Simulation summary

formula; symmetry; functional; remark; result
tetragonal Mg₂GeSiAs₄; I4̄, no. 82; r2SCAN+rVV10; -; "unit cell volume 380.0 Å³; number of formula units Z 2"
tetragonal Cu₈PdPt; P4/m, no. 83; GGA-PBEsol; -; cell volume (Z = 1) 121.0 Å³
ScRhPtZn; F-43m; PET-OMat-S (machine-learned potential); -; "unit cell volume (Z = 4) 249.5 Å³; volume per atom 15.60 Å³"
rhombohedral Cd₅SSe₄; R3m, no. 160; LDA; -; "unit cell volume (hexagonal axes) 806.6 Å³; number of formula units Z 3"
Ca3Os2Ga2Si4; Immm; r²SCAN; -; "volume of the unit cell (Z = 2) 424.2 Å³; volume per atom 19.28 Å³"
Hf2Ta4W2N9; Amm2; r²SCAN; -; cell volume (34 atoms) 409.0 Å³
hexagonal MnNi; P6̄m2, no. 187; LAK; "not the ground state; doubtful"; unit cell volume (2 atoms) 21.66 Å³
monoclinic TaNbSb₂; Cc, no. 9; GGA-PBEsol; -; "volume of the unit cell 661.7 Å³; number of atoms in the cell 32"